Calculated properties

| Formula | Space group | Case | Theory | Remark | Result |
|---|---|---|---|---|---|
| ScMgAu2 | P4/mmm | - | PBEsol | - | lowest optical phonon at the zone centre (negative if imaginary) 65.45 cm⁻¹; resistivity from phonons at 300 K (in the basal plane) 14.12 μΩ cm; resistivity from phonons at 300 K (along c) 11.76 μΩ cm; electron-phonon coupling constant λ 0.437; electrons' mean free path at 300 K 7.814 nm |
| BaCa₂MgSi₂O₈ | P3̄ | - | r2SCAN | - | lowest optical phonon at the zone centre (negative if imaginary) 88.60 cm⁻¹ |
| I-42d MgSiAs2(001) on I-42d CdSnP2(100) | - | - | r2SCAN+rVV10 with dielectric-dependent hybrid r2SCAN band edges | not checked against measurements | valence offset (film less substrate) -0.07 eV; conduction offset (film less substrate) 0.62 eV |
| FePt(100)/CaCN₂(011̄2) | - | - | r2SCAN+rVV10 | - | shortest distance across 2.06 Å; interface dipole 1.09 eV |
| I4/mmm SrO2(001) on Fd-3m Si(100) | - | - | r2SCAN+rVV10 with HSE06 band edges | - | valence offset (film less substrate) -1.56 eV; conduction offset (film less substrate) 2.03 eV |
| a-HfO₂-TiO₂-SiO₂ (27 mol% TiO₂ and 10 mol% SiO₂, balance HfO₂) | - | - | r2SCAN with HSE06's shift | a learned potential made the glass | theoretical Tauc gap 4.395 eV; refractive index at 633 nm 2.107 |
| InSe2 | C2/m | - | r2SCAN and r2SCAN+rVV10 | - | electronic permittivity 9.26; ionic permittivity 4.97; refractive index 3.04; birefringence 0.227; reflectance below the gap 0.255; electronic polarisability 13.7 Å³ per formula unit |
| Sc₂Zr₃Zn₂ | R3m | (112̄0) slab, 7.2 Å film | r2SCAN | - | density of states within about 0.2 eV of the Fermi level 1.202 states/eV per atom |
| CdAlBiS | R3m | on the lattice of CdAlSbS | B1WC | - | theoretical smallest direct gap 0.322 eV |
| Hf₂TiIn | P4/mmm | - | r2SCAN | - | interband ε2 (0.5 eV) 45; interband ε2 (0.75 eV) 35; interband ε2 (1 eV) 30; interband ε2 (1.25 eV) 30; interband ε2 (1.5 eV) 26; interband ε2 (2 eV) 19 |
| TlSe-type InGaSe2 | I4/mcm | - | r2SCAN+SOC | The undoped crystal's own electrons and holes change the coefficient by 10 μV/K or more up to 10²⁰ per cm³ at 300 K, up to 10²⁰ at 600 K and up to 10²⁰ at 900 K, and the second set's often at heavier doping and lower temperature too. Those values hang on the overlap, and on giving electrons and holes the same relaxation time. r2SCAN can close a real gap. HSE06 gives these bands a gap of 0.10 eV | undoped Seebeck coefficient (300 K) 31 μV/K; undoped Seebeck coefficient (600 K) 17 μV/K; undoped Seebeck coefficient (900 K) 2 μV/K |
| Mg₅PdIn | P4/mmm | - | r2SCAN | - | formation energy -0.31 eV per atom |
| Na(H₃PO₄)(HSO₄) | P2₁ | - | r2SCAN+rVV10 | - | rms displacement at 298 K (O, a) 0.137 Å; rms displacement at 298 K (O, b) 0.147 Å; rms displacement at 298 K (O, c) 0.154 Å |
| BaGeTeO₆ | P6̄c2 | interstitial H atom (Hᵢ), in the growth that favours it most | r2SCAN with HSE06 band edges | further charges may be stable | formation energy with Fermi level at valence band top (charge +1) -2.00 eV; formation energy with Fermi level at valence band top (charge 0) 2.10 eV; formation energy with Fermi level at valence band top (charge -1) 6.06 eV |
| EuYSi4N7 | P63mc | - | r2SCAN | - | elastic constant (C11) 328 GPa; elastic constant (C12) 117 GPa; elastic constant (C13) 111 GPa; elastic constant (C33) 335 GPa; elastic constant (C44) 111 GPa |
| Rb₂Cd₃Cl₈ | C2/m | - | r2SCAN+rVV10 | - | formation energy -1.70 eV per atom |
| Nb₂MoSb | Ama2 | - | r2SCAN | - | states at Fermi level with spin-orbit coupling 0.49 per eV per atom |
| Li₁₀CuAgO₈ | C2/m | - | N12-SX | - | theoretical band gap 3.10 eV |
| Li₂LaPuF₈ | I4̄ | - | r2SCAN | - | volume 13.4 Å³ per atom |
| Sc₄AlC₂Pb | P6̄m2 | - | r2SCAN | - | formation energy -0.69 eV per atom |
| CsNpTaO₆ | Imma | - | r2SCAN+U | - | field gradient Vzz (Cs) -0.80 ×10²¹ V/m²; field gradient's asymmetry (Cs) 0.49; quadrupole coupling size (Cs) 0.066 MHz; highest NQR line (Cs) 0.014 MHz; field gradient Vzz (Ta) -20.9 ×10²¹ V/m²; field gradient's asymmetry (Ta) 0.07 |
| PbC₁₂N₄H₁₀Cl₂ | P1̄ | - | r2SCAN+rVV10 | - | layer electron affinity 4.29 eV; layer thickness between outermost nuclei 4.55 Å; layer spacing in the crystal 5.54 Å; shortest contact between layers 2.52 Å |
| NiPdZnAl | P4mm | - | r2SCAN | - | field gradient Vzz (Ni) -0.04 ×10²¹ V/m²; field gradient Vzz (Pd) 1.44 ×10²¹ V/m²; field gradient's asymmetry (Pd) 0.00; quadrupole coupling size (Pd) 23.0 MHz; highest NQR line (Pd) 6.89 MHz; field gradient Vzz (Zn) -0.62 ×10²¹ V/m² |
| Ba₂LaInTe₅ | Cmc2₁ | (010) slab, outermost layer LaTe, subsurface Te, from the bulk band edges | r2SCAN+rVV10 | - | surface electron affinity 3.97 eV |
| TcF₆ | Pnma | - | r2SCAN+rVV10 shifted to the HSE06 gap | - | refractive index at long wavelengths 1.90; electronic permittivity 3.62; refractive index at 589 nm 1.73; birefringence at long wavelengths 0.103; birefringence at 589 nm 0.244; onset of direct absorption at 1 per μm 1.83 eV |
| perovskite SrTaO₂N | - | - | r2SCAN | - | elastic constant (C11) 327 GPa; elastic constant (C12) 100 GPa; elastic constant (C13) 115 GPa; elastic constant (C33) 482 GPa; elastic constant (C44) 128 GPa; elastic constant (C66) 144 GPa |
| HgZnSeS | R3m | - | r2SCAN+rVV10 | - | isochoric specific heat at 298 K 0.249 J/(g K) |
| Ba3Al2P4 | Pnma | holes | r2SCAN+SOC | - | Seebeck coefficient at 300 K (doping 1e+18 per cm³) 572 μV/K; Seebeck coefficient at 300 K (doping 1e+19 per cm³) 376 μV/K; Seebeck coefficient at 300 K (doping 1e+20 per cm³) 194 μV/K; Seebeck coefficient at 300 K (doping 1e+21 per cm³) 61 μV/K |
| CsK8Br | I4/mmm | (107) surface | r2SCAN+rVV10 | perhaps lowered by a distortion | surface energy 0.15 J/m² |
| HfPd₉Sn₂ | P4/mmm | neutral Pd vacancy (V_Pd) (site 1 of 4), 24-atom cell, from the pure elements | HSE06 | doubtful: it includes the strain energy of another functional's geometry | formation energy 2.43 eV |
| β-MgSO₄ | - | - | r2SCAN | - | isochoric specific heat at 298 K 0.785 J/(g K) |
| Pa₂PI₂ | P3̄m1 | - | r2SCAN+rVV10 | - | site moments (Pa) 0.42 μB |